LiH3As2O7 [C2/m]; r2SCAN; electron polaron coupling constant α 2.06; electron polaron stabilization energy 166 meV; electron polaron mass 0.82 m_0; average LO phonon energy 79 meV
MgCu2SiSe2S2 [C2]; r2SCAN; electron polaron coupling constant α 0.332; electron polaron stabilization energy 14 meV; electron polaron mass 0.23 m_0; Fröhlich electron-phonon coupling parameter for holes 0.697; hole polaron stabilization energy 29 meV; polaron-renormalized hole effective mass 1.2 m_0
strontium scandate [Fd-3m]; r2SCAN; electron polaron coupling constant α 2.80; electron polaron stabilization energy 210 meV; electron polaron mass 1.7 m_0; Fröhlich electron-phonon coupling parameter for holes 3.80; hole polaron stabilization energy 289 meV; polaron-renormalized hole effective mass 4.1 m_0
changchengite (IrBiS); r2SCAN; electron polaron coupling constant α 0.239; electron polaron stabilization energy 4.9 meV; Fröhlich electron-phonon coupling parameter for holes 0.220; hole polaron stabilization energy 4.5 meV; polaron-renormalized hole effective mass 0.44 m_0; average LO phonon energy 20 meV
dilithium tartrate [Cc]; r²SCAN+rVV10 and r²SCAN; electron polaron coupling constant α 5.37; electron polaron stabilization energy 433 meV; average LO phonon energy 74 meV
AgBaSF [P4/nmm]; r2SCAN; electron polaron coupling constant α 2.11; electron polaron stabilization energy 65 meV; electron polaron mass 0.62 m_0; Fröhlich electron-phonon coupling parameter for holes 4.09; hole polaron stabilization energy 134 meV; average LO phonon energy 30 meV
PtGeSeS2 [C2/m]; r²SCAN+rVV10 and r²SCAN; electron polaron coupling constant α 0.205; electron polaron stabilization energy 7.1 meV; electron polaron mass 0.43 m_0; Fröhlich electron-phonon coupling parameter for holes 0.300; hole polaron stabilization energy 11 meV; polaron-renormalized hole effective mass 0.91 m_0
dehydroxylated pyrophyllite (Al2Si4O11); r²SCAN+rVV10 and r²SCAN; electron polaron coupling constant α 1.99; electron polaron stabilization energy 181 meV; electron polaron mass 0.75 m_0; Fröhlich electron-phonon coupling parameter for holes 7.50; average LO phonon energy 88 meV
PdHo2BaO5 [P4/mbm]; r2SCAN; electron polaron coupling constant α 4.75; electron polaron stabilization energy 257 meV; Fröhlich electron-phonon coupling parameter for holes 4.33; hole polaron stabilization energy 232 meV; average LO phonon energy 50 meV
ScY7O12 [C2/c]; r2SCAN; electron polaron coupling constant α 2.06; electron polaron stabilization energy 156 meV; electron polaron mass 0.96 m_0; average LO phonon energy 74 meV
ordered AgGaTe1.5S0.5 [C2]; r²SCAN+rVV10 and r²SCAN; electron polaron coupling constant α 0.205; electron polaron stabilization energy 4.9 meV; electron polaron mass 0.11 m_0; Fröhlich electron-phonon coupling parameter for holes 0.367; hole polaron stabilization energy 8.9 meV; average LO phonon energy 24 meV
C2H5KN3O3PS2 [P-1]; r²SCAN+rVV10 and r²SCAN; electron polaron coupling constant α 6.65; Fröhlich electron-phonon coupling parameter for holes 7.74; average LO phonon energy 48 meV
V2Bi4O11 [Cm]; r2SCAN; electron polaron coupling constant α 4.75; electron polaron stabilization energy 237 meV; electron polaron mass 10 m_0; Fröhlich electron-phonon coupling parameter for holes 4.14; hole polaron stabilization energy 205 meV; polaron-renormalized hole effective mass 6.5 m_0
CsCl-type potassium fluoride; r2SCAN; electron polaron coupling constant α 4.60; electron polaron stabilization energy 197 meV; electron polaron mass 1.6 m_0; average LO phonon energy 40 meV
K4Hf5O12 [P-3m1]; r2SCAN; electron polaron coupling constant α 3.25; electron polaron stabilization energy 221 meV; Fröhlich electron-phonon coupling parameter for holes 4.89; hole polaron stabilization energy 342 meV; average LO phonon energy 65 meV
51R-SiC [R3m]; r2SCAN; electron polaron coupling constant α 0.464; electron polaron stabilization energy 56 meV; electron polaron mass 0.59 m_0; average LO phonon energy 121 meV
HgSrO2 [R-3m]; r2SCAN; electron polaron coupling constant α 2.03; electron polaron stabilization energy 91 meV; electron polaron mass 0.90 m_0; Fröhlich electron-phonon coupling parameter for holes 3.25; hole polaron stabilization energy 148 meV; polaron-renormalized hole effective mass 3.7 m_0
TlCl [Cmcm]; r²SCAN+rVV10 and r²SCAN; electron polaron coupling constant α 2.32; electron polaron stabilization energy 51 meV; electron polaron mass 0.54 m_0; Fröhlich electron-phonon coupling parameter for holes 2.90; hole polaron stabilization energy 65 meV; polaron-renormalized hole effective mass 0.96 m_0
Zn2BaF6 [P-31m]; r2SCAN; electron polaron coupling constant α 4.97; electron polaron stabilization energy 196 meV; electron polaron mass 2.0 m_0; Fröhlich electron-phonon coupling parameter for holes 20.8; average LO phonon energy 37 meV
Ca4NiO6 [R-3c]; r²SCAN+U; electron polaron coupling constant α 3.33; electron polaron stabilization energy 204 meV; Fröhlich electron-phonon coupling parameter for holes 5.12; hole polaron stabilization energy 320 meV; average LO phonon energy 58 meV
Y7LaO12 [I2_12_12_1]; r2SCAN; electron polaron coupling constant α 2.03; electron polaron stabilization energy 149 meV; electron polaron mass 0.89 m_0; Fröhlich electron-phonon coupling parameter for holes 6.12; average LO phonon energy 71 meV
SrTiB2O6 [R-3]; r2SCAN; electron polaron coupling constant α 5.82; Fröhlich electron-phonon coupling parameter for holes 4.19; hole polaron stabilization energy 334 meV; average LO phonon energy 77 meV
InB5O8(OH)2 [C2]; r2SCAN; electron polaron coupling constant α 2.77; electron polaron stabilization energy 335 meV; electron polaron mass 2.3 m_0; Fröhlich electron-phonon coupling parameter for holes 7.17; average LO phonon energy 116 meV
ordered SnSe0.5S0.5 [P2_1/m]; r²SCAN+rVV10 and r²SCAN; electron polaron coupling constant α 0.479; electron polaron stabilization energy 13 meV; electron polaron mass 0.31 m_0; Fröhlich electron-phonon coupling parameter for holes 0.565; hole polaron stabilization energy 15 meV; polaron-renormalized hole effective mass 0.40 m_0